Zr2TaRh(110) surface (P4/mmm), 4.6 Å film
functional: PBEsol+DMFT
electronic heat capacity coefficient γ: 13.164 mJ/(mol K²)

Co2Si (Fm-3m)
functional: PBEsol+DMFT
electronic heat capacity coefficient γ: 17.223 mJ/(mol K²)

CaTi2Cu3 (P4/mmm)
functional: PBEsol+DMFT
electronic heat capacity coefficient γ: 28.578 mJ/(mol K²)

PtNi6Au (P4/mmm), -2.25% biaxial strain in the (001) plane, other dimensions held
functional: PBEsol+DMFT
electronic heat capacity coefficient γ: 87.76 mJ/(mol K²)

CoPt2Pd (P4/mmm)
functional: PBEsol+DMFT
electronic heat capacity coefficient γ: 49.92 mJ/(mol K²)

1T-NbS2 (P-3m1)
functional: PBEsol+DMFT
electronic heat capacity coefficient γ: 5.355 mJ/(mol K²)
experiment: NbS2 (phase not stated): Sommerfeld coefficient = 10.71 mJ/(mol K²)

MgNi2P2 (Fmmm)
functional: PBEsol+DMFT
electronic heat capacity coefficient γ: 5.290 mJ/(mol K²)

Hf2CoN (Cmcm), -1.6% uniaxial strain along [010]
functional: PBEsol+DMFT
electronic heat capacity coefficient γ: 7.868 mJ/(mol K²)

MnSi2, thin (001)-oriented layer, about 15 Å thick
functional: PBEsol+DMFT
electronic heat capacity coefficient γ: 20.799 mJ/(mol K²)

MoZn2Al (P4/mmm)
functional: PBEsol+DMFT
electronic heat capacity coefficient γ: 7.804 mJ/(mol K²)

TiZr5C3 (R3)
functional: PBEsol+DMFT
electronic heat capacity coefficient γ: 11.403 mJ/(mol K²)

Ca4IrRhAg2N2 (I4/mmm)
functional: PBEsol+DMFT
electronic heat capacity coefficient γ: 8.82 mJ/(mol K²)

alpha-Ti
functional: PBEsol+DMFT
electronic heat capacity coefficient γ: 2.693 mJ/(mol K²)
experiment: Sommerfeld coefficient = 3.4 mJ/(mol K²) (low-temperature calorimetry)

CaRhGeN (P4/nmm)
functional: PBEsol+DMFT
electronic heat capacity coefficient γ: 1.524 mJ/(mol K²)

Pd3Cu2Sb (P2/m)
functional: PBEsol+DMFT
electronic heat capacity coefficient γ: 4.872 mJ/(mol K²)

Y2CoRu3P4 (C222), +2% biaxial strain in the (001) plane
functional: PBEsol+DMFT
electronic heat capacity coefficient γ: 22.04 mJ/(mol K²)